DFT results

Formula  Space group  Theory  Result
Ti4NbGa3  I4/mmm  r2SCAN meta-GGA  energy above the ground-state hull 49 meV atom⁻¹; energy of cohesion 4.66 eV/atom; D(EF) 0.39 per eV per atom; bare Sommerfeld coefficient 7.28 mJ/(mol K²); calculated density 6.42 g/cc
CoRuRh₂Ir₄  P2/m, #10  r2SCAN meta-GGA  energy above the ground-state hull 45 meV atom⁻¹; energy of cohesion 6.29 eV/atom; D(EF) 1.02 per eV per atom; bare Sommerfeld coefficient 19.20 mJ/(mol K²); calculated density 17.25 g/cc; energy of formation including the spin-orbit interaction -0.001 eV/atom
Ni₁₂CuZn₃  P4/mmm, #123  r2SCAN meta-GGA  energy above the ground-state hull 31 meV atom⁻¹; energy of cohesion 4.07 eV/atom; D(EF) 0.71 per eV per atom; bare Sommerfeld coefficient 26.6 mJ/(mol K²); calculated density 9.15 g/cc
Ta₃Cr₈Si₈  Pnma, #62  r2SCAN meta-GGA  energy above the ground-state hull 0.0 meV atom⁻¹; energy of cohesion 5.04 eV/atom; D(EF) 0.54 per eV per atom; bare Sommerfeld coefficient 24.3 mJ/(mol K²); calculated density 7.85 g/cc; energy of formation including the spin-orbit interaction -0.353 eV/atom
Rh₄GeAs₃  Pm, #6  r2SCAN meta-GGA  energy above the ground-state hull 7 meV atom⁻¹; energy of cohesion 4.85 eV/atom; D(EF) 0.40 per eV per atom; bare Sommerfeld coefficient 7.52 mJ/(mol K²); calculated density 9.53 g/cc
SrZnInGa2  Imm2  r2SCAN meta-GGA  energy above the ground-state hull 20 meV atom⁻¹; energy of cohesion 2.70 eV/atom; D(EF) 0.24 per eV per atom; bare Sommerfeld coefficient 2.80 mJ/(mol K²); calculated density 6.10 g/cc
Mg₂In₃Ga₄  C2/c, #15  r2SCAN meta-GGA  energy above the ground-state hull 115 meV atom⁻¹; energy of cohesion 2.43 eV/atom; D(EF) 0.37 per eV per atom; bare Sommerfeld coefficient 7.92 mJ/(mol K²); calculated density 5.79 g/cc
La₄O₃N  Pm-3m, #221  r2SCAN meta-GGA  energy above the ground-state hull 16 meV atom⁻¹; energy of cohesion 6.34 eV/atom; D(EF) 0.37 per eV per atom; bare Sommerfeld coefficient 6.96 mJ/(mol K²); calculated density 7.36 g/cc
La₆PtP₂Se₃  C2/m, #12  r²SCAN+rVV10  energy above the ground-state hull 42 meV atom⁻¹; energy of cohesion 5.86 eV/atom; D(EF) 0.54 per eV per atom; bare Sommerfeld coefficient 15.2 mJ/(mol K²); calculated density 6.57 g/cc; energy of formation including the spin-orbit interaction -1.962 eV/atom
La₂CoRhN  P4/mmm, #123  r2SCAN meta-GGA  energy above the ground-state hull 168 meV atom⁻¹; energy of cohesion 5.33 eV/atom; D(EF) 0.35 per eV per atom; bare Sommerfeld coefficient 4.10 mJ/(mol K²); calculated density 7.76 g/cc
La₂TaIr₄Si₃  P-4m2, #115  r2SCAN meta-GGA  energy above the ground-state hull 13 meV atom⁻¹; energy of cohesion 6.85 eV/atom; D(EF) 0.70 per eV per atom; bare Sommerfeld coefficient 16.5 mJ/(mol K²); calculated density 11.92 g/cc; energy of formation including the spin-orbit interaction -1.017 eV/atom
Sc₃Ru₃GeP₂  P-62m, #189  r2SCAN meta-GGA  energy above the ground-state hull 0.0 meV atom⁻¹; energy of cohesion 5.79 eV/atom; D(EF) 0.27 per eV per atom; bare Sommerfeld coefficient 5.85 mJ/(mol K²); calculated density 6.87 g/cc
Ca₂Au₃Ga₅  Ibam, #72  r2SCAN meta-GGA  energy above the ground-state hull 0.0 meV atom⁻¹; energy of cohesion 3.45 eV/atom; D(EF) 0.38 per eV per atom; bare Sommerfeld coefficient 8.9 mJ/(mol K²); calculated density 8.47 g/cc; energy of formation including the spin-orbit interaction -0.604 eV/atom
PtCuZnGa  F-43m, #216  r2SCAN meta-GGA  energy above the ground-state hull 60 meV atom⁻¹; energy of cohesion 3.85 eV/atom; D(EF) 0.27 per eV per atom; bare Sommerfeld coefficient 2.52 mJ/(mol K²); calculated density 11.91 g/cc; energy of formation including the spin-orbit interaction -0.362 eV/atom
Mn₅SiB₂  I4/mcm, #140  r2SCAN meta-GGA  energy above the ground-state hull 12 meV atom⁻¹; energy of cohesion 4.50 eV/atom; D(EF) 0.52 per eV per atom; bare Sommerfeld coefficient 9.84 mJ/(mol K²); calculated density 6.65 g/cc
Zr3Ir2PdIn2Al  Amm2  r2SCAN meta-GGA  energy above the ground-state hull 0.0 meV atom⁻¹; energy of cohesion 5.71 eV/atom; D(EF) 0.32 per eV per atom; bare Sommerfeld coefficient 6.84 mJ/(mol K²); calculated density 10.17 g/cc; energy of formation including the spin-orbit interaction -0.844 eV/atom